Computed values

Compound	Symmetry	Method	Reflectance (450 nm) [%]	Reflectance (550 nm) [%]	Reflectance (633 nm) [%]	Reflectance (650 nm) [%]
cubic FeIr3	Pm-3m, No. 221	r²SCAN	74	76	75	75
tetragonal Hf2AuGa2	P4/mbm, No. 127	r²SCAN	47	48	50	50
CaGe3	R-3m	r²SCAN	67	70	73	73
tetragonal Hf2NiZn	P4/mmm, No. 123	r²SCAN	48	48	48	48